LiCrTiO4 (Imma) by r2SCAN meta-GGA -> volume of the unit cell 285.6 Å³, number of formula units Z 4
CO2 (Pbcn) by r2SCAN+D3(BJ) (remark: doubtful: two programs disagree under rVV10) -> volume of the unit cell 171.2 Å³, number of formula units Z 4
CsPo (Pbam) by HSE06 hybrid DFT -> volume of the unit cell (8 atoms) 393.6 Å³
Ti (Im-3m) by r2SCAN meta-GGA -> volume of the unit cell 34.43 Å³, number of atoms in the cell 2
GdBrF2 (R-3m) by r2SCAN+rVV10 -> volume of the unit cell (hexagonal axes) 432.5 Å³, number of atoms in the cell 24
YRhIn2 (Cmcm) by DFT (PBEsol) -> volume of the unit cell 337.4 Å³, number of formula units Z 4
HfWO5 (P1) by PET-OMat-S (machine-learned potential) (remark: doubtful) -> volume of the unit cell (Z = 1) 99.87 Å³, volume per atom 14.27 Å³
CsMoCl4 (Cmcm) by r2SCAN+U+rVV10 -> volume of the unit cell (Z = 4) 751.0 Å³, volume per atom 31.29 Å³
GeSi2 (Imma) by Tersoff (force field) -> volume of the unit cell (Z = 4) 250.2 Å³
4H-SiC (P63mc) by DFT (PBEsol) -> volume of the unit cell 82.80 Å³, number of formula units Z 4, volume per atom 10.35 Å³
SrPtO3 (Cmcm) by r2SCAN meta-GGA -> volume of the unit cell (20 atoms) 249.1 Å³
SnGe (F-43m) by r2SCAN+rVV10 -> volume of the unit cell 227.3 Å³, number of formula units Z 4
CsRbLi2Br4 (Imm2) by PET-OMAD-S (machine-learned potential) -> volume of the unit cell 508.9 Å³, number of formula units Z 2
V15WP64 (C2) by r2SCAN meta-GGA -> volume of the unit cell (160 atoms) 2642 Å³
InGa2AlP4 (Aem2) by DFT (PBE) -> volume of the unit cell 707.5 Å³, number of formula units Z 4
Sc3Zn2Al (P-3m1) by DFT-LDA -> volume of the unit cell 105.2 Å³, number of formula units Z 1
Ga4PbSi (R3m) by DFT (PBEsol) -> volume of the unit cell (hexagonal axes) 373.8 Å³, number of atoms in the cell 18
Pd3Nb2S8 (Pbam) by PET-OMat-S+D3(BJ) (machine-learned potential) -> volume of the unit cell 499.2 Å³, number of formula units Z 2, volume per atom 19.20 Å³
HoErO2(CN2) (P3m1) by r2SCAN meta-GGA -> volume of the unit cell (7 atoms) 94.57 Å³
WMo3 (Cmmm) by r2SCAN meta-GGA -> volume of the unit cell (8 atoms) 126.2 Å³
SrTi2Si2 (P4mm) by PET-OMat-S (machine-learned potential) -> volume of the unit cell (5 atoms) 136.9 Å³
MnCuGe (P3m1) by r2SCAN meta-GGA -> volume of the unit cell (Z = 3) 145.3 Å³
C14H6Br2O2 (P-1) by r2SCAN+rVV10 -> volume of the unit cell (Z = 2) 545.3 Å³
TiAg6Al (Pmm2) by PET-OMat-S (machine-learned potential) -> volume of the unit cell (8 atoms) 137.5 Å³